{"compound": "Al2PAs", "space_group": "P21/m", "method": "PET-OMAD-S (machine-learned potential)", "volume [Å³ per atom]": 22}